Fe₃Ni₂Ir (No. 65) by r2SCAN meta-GGA → maximum spin moment within an atomic sphere 3.00 μB
YSc₅N₆ (No. 12), Mg at the Sc position, Wyckoff position 4g (0, 0.33, 0), chemical potential limit giving the lowest defect formation energy by r2SCAN with HSE06 band edges → formation energy E_f of the defect with charge 0 for a Fermi level at the top of the valence band 1.22 eV, formation energy E_f of the defect with charge -1 for a Fermi level at the top of the valence band 1.23 eV
RbNp(SO₄)₂ (No. 14) by r2SCAN meta-GGA → ratio of bulk modulus to shear modulus 1.93, longitudinal sound velocity 3.29 km/s, transverse sound velocity 1.82 km/s, average sound speed v_avg 2.03 km/s, θ_Debye 248 K, κph,min 0.65 W/(m K)
Y₆IrTe₂ (No. 189) by r2SCAN+rVV10 → heat of formation -0.96 eV per atom
BaB₂Se₄ (No. 66), N at the Se position, Wyckoff position 8l (0.25, 0.89, 0) by HSE06 hybrid DFT → (0/+1) thermodynamic transition level above the valence band edge 0.71 eV, (0/+1) thermodynamic transition level below the conduction band edge 1.83 eV, (-1/0) thermodynamic transition level above the valence band edge 0.86 eV, (-1/0) thermodynamic transition level below the conduction band edge 1.68 eV
NbCu₄ (No. 87) by HSE06 hybrid DFT → computed band gap Eg 0.00 eV
C₂₀H₁₄Br₄N₆O₆ (No. 2) by r2SCAN + SOC → valence-band spin splitting 0.00 meV, spin-splitting coefficient αVB 0.00 eV Å, CB spin splitting 0.00 meV, linear spin-splitting coefficient of the conduction band 0.00 eV Å
Cd₂As₃I (No. 15) by r2SCAN+rVV10 → ratio of bulk modulus to shear modulus 1.98, longitudinal sound velocity 3.55 km/s, transverse sound velocity 1.95 km/s, average sound speed v_avg 2.17 km/s, θ_Debye 217 K, κph,min 0.46 W/(m K)
RuAsP (No. 31) by r2SCAN meta-GGA → static εr 30.3
Li₂SrMg₂ (No. 166), (011̄2) face by r2SCAN meta-GGA (remark: perhaps lowered by a distortion) → specific surface energy 0.54 J m⁻²
AgBr (No. 129) by r2SCAN+rVV10, without spin-orbit coupling, over all directions → effective mass of electrons 0.23 m0; vs expt.: AgBr (Fm-3m): electron mass = 0.3 m_e (polaron mass, low magnetic field, approximate, cyclotron resonance)
SrAl₁₂ (No. 12) by r2SCAN+SOC → density of states within about 0.4 eV of the Fermi energy 0.393 states/eV per atom
ScRhCoGe (No. 216), under an applied pressure of 15 GPa by r2SCAN meta-GGA → net spin moment 0.26 μ_B/atom
CdTeSe2 (C2/m) by vdW-DF3-opt2 (remark: doubtful) → average vF 4.118 10⁵ m/s
CaGeO₃ (No. 15), evaluated at temperature T = 600 K by r2SCAN meta-GGA → cutoff frequency for 50% of the phonon heat transport 70 cm-1, cutoff frequency for 90% of the phonon heat transport 284 cm-1
Sc₄Pt₃AuHg₄ (No. 99) by r2SCAN meta-GGA → heat of formation -0.80 eV per atom
Cs₂K₄Zn₂O₅ (No. 12) by HSE06 hybrid DFT → computed band gap Eg 3.14 eV
Ir₄N (No. 221) by optB86b-vdW → lowest Γ-point phonon frequency excluding acoustic modes (imaginary reported as negative) -356.2 cm-1
BaSrMgTeO₆ (No. 216) by r2SCAN meta-GGA → root-mean-square displacement of Ba along one axis at 298 K 0.067 angstrom, root-mean-square displacement of Sr along one axis at 298 K 0.093 angstrom, root-mean-square displacement of Mg along one axis at 298 K 0.071 angstrom, root-mean-square displacement of Te along one axis at 298 K 0.051 angstrom, root-mean-square displacement of O along one axis at 298 K 0.095 angstrom
Fe₁₄IrZn (No. 65) by r2SCAN meta-GGA → absolute local spin moment on Fe including SOC 2.85 μB, absolute local spin moment on Ir including SOC 0.72 μB, net spin magnetic moment including spin–orbit interaction 38.51 μB per formula unit
Cs₂Cd₂Te₂S (No. 12) by r2SCAN+rVV10 → bulk modulus K 21 GPa
ordered Na₀.₅Li₁.₅Si₃ (No. 62) by r2SCAN + SOC (remark: The undoped crystal's own electrons and holes change the coefficient by 10 μV/K or more up to 10¹⁸ per cm³ at 300 K, up to 10¹⁹ at 600 K and up to 10²⁰ at 900 K, and the second set's often at heavier doping and lower temperature too. Those values hang on the gap, and on giving electrons and holes the same relaxation time. r2SCAN usually makes a gap too narrow. HSE06 gives these bands a gap of 0.47 eV) → Seebeck coefficient at zero doping and 300 K with 1/τ(E) ∝ DOS(E) 386 uV/K, Seebeck coefficient at zero doping and 600 K with 1/τ(E) ∝ DOS(E) 217 uV/K, Seebeck coefficient at zero doping and 900 K with 1/τ(E) ∝ DOS(E) 158 uV/K
Y₂GaTe (No. 63), (001) face, 8.2-Å-thick slab by HSE06 hybrid DFT → computed band gap Eg 0.00 eV
Sr₃MnSi₂O₈ (No. 164) by r2SCAN+U → ratio of bulk modulus to shear modulus 1.91, longitudinal sound velocity 6.33 km/s, transverse sound velocity 3.52 km/s, average sound speed v_avg 3.92 km/s, θ_Debye 494 K, κph,min 1.3 W/(m K)
SrO (No. 194) by r2SCAN+D3(BJ) → mean electronic dielectric constant ε∞ 3.626, long-wavelength refractive index n∞ averaged over polarisation directions 1.904, ne − no 0.036; vs expt.: SrO (rock-salt, Fm-3m): electronic permittivity = 3.45, refractive index = 1.856 (at 656 nm)
ordered NiIn₀.₂Al₀.₈ (No. 123), (105) face, NM calculation by r2SCAN meta-GGA → specific surface energy 1.58 J m⁻²
La₂AgAuSn₂ (No. 156) by r2SCAN meta-GGA → average Bader charge of La 1.54 e, average Bader charge of Ag -0.67 e, average Bader charge of Au -1.19 e, average Bader charge of Sn -0.60 e
Ba₂H₂O₂BrCl (No. 156), m/n superlattice, m = 2, n = 2 by r2SCAN meta-GGA → effective mass of electrons 0.41 m0
F-43m SiC(100) on Pa-3 RuSe2(100) by r2SCAN+rVV10 with HSE06 band edges → ΔEv (SiC relative to RuSe₂) -0.557 eV, ΔEc (SiC relative to RuSe₂) 0.441 eV
Li₃CrPu₃S₈ (No. 166) by r2SCAN meta-GGA → computed band gap with SOC 0.00 eV
CeRh₂Ge₂ (No. 139) by r2SCAN meta-GGA → density 8.96 g/cm³
Pb2CdS2Se (P-3m1), at 3 GPa by PET-OMat-S (machine-learned potential) → lattice thermal conductivity at 300 K, averaged over x, y and z 1.162 W/(m K), basal-plane (⊥ c) lattice thermal conductivity at T = 300 K 1.106 W/(m K), lattice contribution to the c-axis thermal conductivity at 300 K 1.275 W/(m K), isotropic average of the lattice thermal conductivity tensor at 300 K in the absence of isotopic disorder 1.164 W/(m K)